At the r2SCAN+rVV10 level, Fe3CoPtNi7 in Pmmm shows a unit cell volume of 134.8 Å³, a number of atoms in the cell of 12 and a volume per atom of 11.24 Å³.
At the r²SCAN level, intermetallic Cr<sub>2</sub>Co<sub>5</sub>Ir in I4/mmm shows a volume of the unit cell (16 atoms) of 188.0 Å³.
According to PBE, hcp Mg in P6<sub>3</sub>/mmc has a volume of the unit cell of 45.77 Å³, a number of atoms in the cell of 2 and a volume per atom of 22.89 Å³.
At the SCAN level, intermetallic TiRhCuSn in F-43m shows a unit cell volume (16 atoms) of 242.6 Å³ and a volume per atom of 15.16 Å³.
According to r²SCAN, MgCu7S6Se2 in P3m1 has a volume of the conventional unit cell of 296.9 Å³ and a number of formula units Z of 1.
At the AM05 level, MnSTe in F-43m shows a cell volume (48 atoms) of 884.8 Å³ and a volume per atom of 18.43 Å³.
According to PBEsol, the hafnium tantalum arsenide Hf<sub>2</sub>Ta<sub>3</sub>As<sub>4</sub> in Cm has a conventional cell volume of 344.6 Å³ and a number of formula units Z of 2.
According to r²SCAN, intermetallic PdAg<sub>8</sub> in I4/mmm has a cell volume (18 atoms) of 305.3 Å³.
At the r²SCAN level, cubic Au$_6$CeSb in Fm$\bar{3}$m, cubic shows a cell volume V (Z = 4) of 660.8 Å³.
At the PBE level, the lithium lead carbide Li<sub>3</sub>PbC<sub>2</sub> in Imm2 shows a unit cell volume (Z = 4) of 414.6 Å³.
According to PBEsol, body-centered cubic Ru has a conventional cell volume of 27.46 Å³ and a number of atoms in the cell of 2.
According to r²SCAN, the magnesium mercury sulfide MgHg<sub>2</sub>S<sub>3</sub> in Cmc2<sub>1</sub> has a volume of the conventional unit cell (Z = 4) of 595.9 Å³.
According to r2SCAN+U+rVV10, the bismuth copper nickel oxide BiCuNi<sub>2</sub>O<sub>6</sub> in Pnnm has a cell volume (Z = 4) of 428.4 Å³.
According to OFR2, Heusler TiRu2Al in Fm-3m has a cell volume of 219.7 Å³ and a number of atoms in the cell of 16.
At the r²SCAN level, Ga2N in P21212 shows a conventional cell volume (Z = 26) of 1094 Å³ and a volume per atom of 14.03 Å³.
According to rVV10, AlB<sub>2</sub>N<sub>3</sub> in Amm2 has a unit cell volume of 250.0 Å³ and a number of atoms in the cell of 24.
At the PBEsol level, intermetallic Sc<sub>6</sub>ZnHg<sub>2</sub>Al<sub>3</sub> in Cmmm shows a unit cell volume (24 atoms) of 466.8 Å³.
According to PBE, Zr2PTe2 in R-3m has a conventional cell volume (hexagonal axes) of 391.4 Å³ and a number of formula units Z of 3.
At the PBE level, VP<sub>2</sub>O<sub>7</sub> in Ama2 shows a volume of the conventional unit cell (Z = 4) of 417.6 Å³.
At the optPBE-vdW level, Mg₂BeHgZn₂Te₆ in C2 shows a volume of the unit cell (24 atoms) of 749.0 Å³ and a volume per atom of 31.21 Å³.
According to r²SCAN, the actinium nickel fluoride AcNiF<sub>7</sub> in P2<sub>1</sub> has a volume of the conventional unit cell (18 atoms) of 261.9 Å³.
According to PBEsol, the scandium nickel arsenide Sc<sub>2</sub>NiAs in P2<sub>1</sub>/m has a volume of the unit cell of 137.5 Å³ and a number of atoms in the cell of 8.
According to PBEsol, Pb<sub>3</sub>HgSTe<sub>3</sub> in R3m has a cell volume (hexagonal axes) of 713.7 Å³, a number of formula units Z of 3 and a volume per atom of 29.74 Å³.
According to r²SCAN, T2-Ta<sub>5</sub>SiB<sub>2</sub> has a unit cell volume (32 atoms) of 446.1 Å³ and a volume per atom of 13.94 Å³.